Calculated properties

Formula, Symmetry, Functional, Young's modulus in HSE06 [GPa], Shear modulus in HSE06 [GPa], Bulk modulus [GPa]
La4Ti3O12, R-3, HSE06 hybrid DFT, 204, 79, 164.2